Simulation summary

formula; space group; case; method; remark; formation enthalpy [eV atom⁻¹]; measured
Al4Cu5W; P4/mmm; -; HSE06; doubtful: it includes the strain energy of another functional's geometry; -0.04; -
C8H14N6S2Zn; P-1; -; r2SCAN+rVV10; -; -0.09; -
In0.278Bi1.722Se3; R-3m; random mixed crystal; r2SCAN+rVV10; -; -0.47; -
AgHg2InS4; I-42m; -; mBEEF; -; -0.35; -
Pd2AuGaO5; C2/m; -; r2SCAN+rVV10; -; -0.90; -
Ag3Ba6Ir; P2_1/c; -; r2SCAN; -; -0.21; -
Zn8TeSe2S5; P-4; -; r2SCAN; -; -0.87; -
Ag7BaF12; Im-3; -; r2SCAN; -; -1.68; -
Ca2CuZn5; Cmcm; -; r2SCAN; -; -0.22; -
BaGe5; P6/mmm; -; HSE06; -; -0.12; -
ScBN2; Aem2; -; r2SCAN+rVV10; -; -1.45; -
CuMoP2Se6; C2; -; r2SCAN+rVV10; -; -0.22; -
C6K2TaZr; Fm-3m; -; PBEsol; -; 1.60; -
AlAs2B4P3; R3m; -; SG4; -; -0.14; -
Al4As4CdSe; R3m; -; r2SCAN; -; -0.64; -
Ba2CuF14MgSb2; P-1; -; r2SCAN; -; -3.06; -
Ca5Zn2; C2/c; -; r2SCAN; -; -0.14; -
AgCa2Sn2; P4/mbm; -; r2SCAN; -; -0.54; -
zincblende CdTe; -; -; r2SCAN+rVV10; -; -0.52; formation enthalpy -22.1 kcal/mol, or -0.479 eV/atom (zincblende)
FeO6S2; P-1; -; r2SCAN+U; -; -1.44; -
Tm3N2S; P-3m1; -; r2SCAN; -; -2.16; -
Rh8CoNi; P2/m; -; PET-OMat-S (machine-learned potential); -; 0.03; -
Pd3Pt12V; P4/mmm; -; r2SCAN+SOC; -; -0.16; -
PbSi5Sn2; Cm; -; LDA; doubtful: it includes the strain energy of another functional's geometry; 0.19; -
MgNiIr5CdB2; P2/m; -; r2SCAN; -; -0.26; -
KCdP; P-6m2; -; LDA; -; -0.38; -
ThIBr; P3m1; -; r2SCAN+rVV10; -; -1.43; -
MgO5SiTi; P1; -; r2SCAN; -; -3.11; -
Bi3In2Sb; P-6m2; -; LDA; -; 0.08; -
LaPtSb; P6_3mc; -; r2SCAN+rVV10; -; -1.32; -
Cr8MnSe16Zn3; R3m; -; r2SCAN; -; -0.88; -
INa; Fm-3m; -; MACE-MPA-0 (a learned potential that was trained on PBE), at its own relaxed structure and not DFT's; -; -1.28; formation enthalpy -288 kJ/mol, or -1.49 eV/atom (298 K)